DFT results

hybrid DFT (HSE06) gives monoclinic Li2Pb2S3 (space group C2/m) a conventional cell volume of 324.9 Å³, a number of formula units Z of 2 and a volume per atom of 23.21 Å³.
PBEsol+D3(BJ) gives cubic Cd4Se3S (space group P-43m) a conventional cell volume of 212.1 Å³ and a number of formula units Z of 1.
DFT (r2SCAN) predicts that cubic Nd6TbTe8 (space group Fm-3m) has a cell volume of 2032 Å³ and a number of formula units Z of 4.
DFT (r2SCAN) predicts that tetragonal LiB3 (space group P4/mbm) has a cell volume (Z = 4) of 147.2 Å³ and a volume per atom of 9.200 Å³.
MACE-MPA-0 (machine-learned potential) predicts that monoclinic Sr2CaIn2Sb4 (space group C2/m) has a unit cell volume of 589.6 Å³, a number of atoms in the cell of 18 and a volume per atom of 32.76 Å³.
DFT (PBEsol) predicts that trigonal ordered CaHg3S2.5Se1.5 (space group P3m1) has a conventional cell volume of 446.8 Å³ and a number of atoms in the cell of 16.
DFT (PBEsol) gives TiO2 (space group P42/nmc) a unit cell volume of 58.01 Å³, a number of formula units Z of 2 and a volume per atom of 9.668 Å³.
DFT (PBE) gives orthorhombic Zr2PdPtGeSi (space group Pmm2) a unit cell volume (6 atoms) of 116.3 Å³ and a volume per atom of 19.38 Å³.
r2SCAN+U gives spinel CoCr2O4 (space group Fd-3m) a cell volume (Z = 8) of 582.4 Å³ and a volume per atom of 10.40 Å³.
DFT (PBEsol) gives orthorhombic YPdAl2 (space group Cmcm) a conventional cell volume of 297.2 Å³ and a number of atoms in the cell of 16.
DFT (r2SCAN) gives trigonal MoMnInC (space group P-3m1) a cell volume of 109.8 Å³, a number of formula units Z of 2 and a volume per atom of 13.72 Å³.
DFT (r2SCAN) predicts that Ti3Ru2Cu (space group P4/mmm) has a unit cell volume (Z = 1) of 86.22 Å³.
DFT (PBEsol) predicts that orthorhombic Ir6Zn3Al2Ga (space group Immm) has a volume of the conventional unit cell (Z = 2) of 321.5 Å³ and a volume per atom of 13.40 Å³.
hybrid DFT (HSE06) gives Rb2SnAs2 (space group Ibam) a volume of the conventional unit cell of 742.4 Å³ and a number of formula units Z of 4.
r2SCAN+rVV10 predicts that orthorhombic WTiMo2Te8 (space group Imm2) has a cell volume (24 atoms) of 627.3 Å³.
r2SCAN+rVV10 gives monoclinic As4S4 (space group C2/c) a volume of the conventional unit cell of 801.9 Å³ and a number of atoms in the cell of 32.
PET-OMAD-S (machine-learned potential) predicts that rhombohedral In2Al2NSb3 (space group R3m) has a unit cell volume (hexagonal axes) of 631.9 Å³ and a number of atoms in the cell of 24.
r2SCAN+rVV10 predicts that Bi-IV (space group Cmce) has a unit-cell volume (16 atoms) of 507.0 Å³.
TPSS gives rhombohedral Lu2Se3 (space group R-3c) (remark: doubtful: the result may have an error that comes from the set-up or the analysis) a volume of the conventional unit cell (hexagonal axes, 30 atoms) of 753.4 Å³.
PBEsol+D3(BJ) gives hexagonal KSnAs (space group P6_3mc) a conventional cell volume (Z = 2) of 175.0 Å³ and a volume per atom of 29.16 Å³.
PBE+U gives EuAg2Ga (space group Pnma) a volume of the conventional unit cell (Z = 4) of 365.6 Å³.
DFT (LDA) predicts that orthorhombic TiGaSi (space group Cmcm) has a cell volume V of 172.5 Å³ and a number of formula units Z of 4.
DFT (r2SCAN) gives cubic antiperovskite Sr3SiO (space group Pm-3m) a cell volume V of 127.7 Å³, a number of formula units Z of 1 and a volume per atom of 25.54 Å³.
SevenNet-l3i5+D3(BJ) (machine-learned potential) predicts that rhombohedral Al4C3 (space group R-3m) has a unit cell volume (hexagonal axes) of 239.2 Å³ and a number of formula units Z of 3.